DFT results

r²SCAN run on Sr3Ag2In9 (space group Immm) finished: bulk modulus = 46 GPa
r2SCAN, against HSE06's band edges run on monoclinic KSi2P3 (space group No. 15), zinc at the silicon position finished: defect's acceptor level, above the valence-band top = 1.01 eV, defect's deepest level, from the nearer band edge = 0.67 eV
r²SCAN run on tetragonal Sr2PdGa3Sn4 (space group No. 115) finished: interband ε2 (3 eV) = 16, interband ε2 (5 eV) = 5.8
r²SCAN run on tetragonal Pd15Sn4Sb (space group No. 123) finished: volume = 16.1 Å³/atom
r2SCAN+rVV10 run on SiAsS (space group P-1) finished: layer thickness between outermost nuclei = 2.78 Å, layer spacing in the crystal = 5.43 Å, shortest contact between layers = 3.58 Å
r²SCAN run on La2Rh5P2 (space group P4/mmm) finished: calculated band gap = 0.00 eV
r²SCAN run on orthorhombic Mg5InSn2 (space group No. 71) (remark: elastically unstable) finished: elastic constant (C11) = 46.6 GPa, elastic constant (C12) = 32.4 GPa, elastic constant (C13) = 37.3 GPa, elastic constant (C22) = 81.0 GPa, elastic constant (C23) = 34.3 GPa, elastic constant (C33) = 62.9 GPa
r²SCAN run on rhombohedral AuTi5N4 (space group No. 166) finished: shear modulus = 126 GPa, Young's modulus = 321 GPa, Poisson ratio = 0.28, density = 7.41 g/cm³, hydrostatic bulk modulus = 239 GPa, universal anisotropy index = 0.28
r2SCAN+rVV10 run on K2CuAs (space group Cmcm) finished: distance to the next valence band = 0.26 eV
optPBE-vdW run on L10 NiFe, uniaxial strain ∥ [100]: +3%, transverse dimensions constant finished: lowest optical phonon at the zone centre (negative if imaginary) = 185.8 cm⁻¹
r2SCAN with HSE06 band edges run on coesite (SiO2) (space group C2/c), O vacancy, site 8f at 0.23 0.35 0.67 (remark: further charges may be stable) finished: transition level above valence band (+2/0) = 3.28 eV, transition level below conduction band (+2/0) = 4.42 eV
r²SCAN run on Nb2WCr (space group P4/mmm) finished: calculated band gap with spin-orbit coupling = 0.00 eV
r2SCAN+U+rVV10 run on rhombohedral CsWBr6 (space group No. 160) finished: sizes of spin moments (with spin-orbit coupling, W) = 0.70 μB, net spin moment (with spin-orbit coupling) = 0.93 μB per formula unit
r²SCAN run on orthorhombic ZrFeCo (space group No. 74) finished: density = 7.89 g/cm³, energy above competing phases = 47 meV/atom, cohesive energy = 5.24 eV/atom, states at Fermi level = 0.73 per eV per atom
r2SCAN+rVV10 run on trigonal CsYSnI6 (space group No. 149) finished: volume = 49.3 Å³/atom
PBEsol run on tetragonal Cr4Al3 (space group No. 139), (001) plane strained biaxially by -1.6% finished: density of states within about 0.2 eV of the Fermi level = 0.549 states/eV per atom, spin polarisation near the Fermi level = -12.24 %, largest spin moment on one atom = 0.726 μB, energy relative to the unstrained cell = 6.661 meV/atom, mean in-plane stress, positive in tension = -5.083 GPa